Compound & Symmetry & Functional & Result \\
\hline
HgGa2Se2 & R-3m & HSE06 & unit cell volume (hexagonal axes) 448.5 Å³; number of atoms in the cell 15 \\
CaFe2SnO6 & C2/c, no. 15 & r²SCAN & conventional cell volume (40 atoms) 508.4 Å³ \\
K2MgPbTe4 & I-42m, no. 121 & vdW-DF2 & cell volume 612.1 Å³; number of atoms in the cell 16; volume per atom 38.25 Å³ \\
Ag2SiAs2 & I-42d, no. 122 & r2SCAN+rVV10 & conventional cell volume (Z = 4) 406.2 Å³; volume per atom 20.31 Å³ \\
Cs4NiO5 & P-1, no. 2 & r2SCAN+U & conventional cell volume (Z = 2) 497.2 Å³ \\
TaNbCN & R3m & r²SCAN & volume of the unit cell (hexagonal axes) 132.4 Å³; number of formula units Z 3 \\
zircon-type TmPO4 & - & rVV10 & volume of the unit cell (Z = 4) 284.9 Å³ \\
Zr6Al2P & P-62m, no. 189 & r²SCAN & volume of the conventional unit cell (Z = 1) 184.3 Å³ \\
Ga4AlN5 & I-4, no. 82 & PBEsol & unit cell volume (20 atoms) 223.8 Å³ \\
CaPtAs2O8 & C2/m, no. 12 & optB86b-vdW & volume of the conventional unit cell (24 atoms) 311.6 Å³; volume per atom 12.98 Å³ \\
CaGeN2 & I-42d, no. 122 & PBEsol & unit cell volume 208.3 Å³; number of formula units Z 4 \\
AsP3 & R3, no. 146 & PET-OMat-S (machine-learned potential) & cell volume V (hexagonal axes, Z = 3) 247.2 Å³; volume per atom 20.60 Å³ \\
NaReO4 & I4_1/a, no. 88 & r2SCAN+rVV10 & volume of the conventional unit cell (Z = 4) 319.7 Å³ \\
U3Si & I4/mcm & AM05 & conventional cell volume 290.9 Å³; number of formula units Z 4 \\
CoAsO4 & Imma, no. 74 & r²SCAN & unit cell volume 249.9 Å³; number of atoms in the cell 24 \\
CoZnV2O7 & C2, no. 5 & PBE+U & cell volume V (Z = 4) 616.0 Å³ \\
Sr2NdCu2O7 & I4/mmm, no. 139 & r²SCAN & unit cell volume 290.2 Å³; number of formula units Z 2 \\
V3In2C & P4_132, no. 213 & r²SCAN & unit cell volume (Z = 4) 339.4 Å³; volume per atom 14.14 Å³ \\
HgCd4S5 & I-4 & PET-OMat-S+D3(BJ) (machine-learned potential) & conventional cell volume 506.8 Å³; number of formula units Z 2 \\
LuFe2O4 & P2/m, no. 10 & r2SCAN+U & unit cell volume (Z = 2) 172.6 Å³ \\
GaAlO3 & R32, no. 155 & MACE-MPA-0+D3(BJ) (machine-learned potential) & unit cell volume (hexagonal axes) 275.2 Å³; number of formula units Z 6 \\
SnBi2Sb2 & R-3m & r2SCAN+rVV10 & unit-cell volume (hexagonal axes, Z = 3) 460.1 Å³ \\
TiNb3Te3I5 & Cm, no. 8 & r2SCAN+rVV10 & volume of the unit cell 720.2 Å³; number of formula units Z 2 \\
IrMn & P4/mmm & SCAN & cell volume (Z = 1) 25.83 Å³; volume per atom 12.91 Å³ \\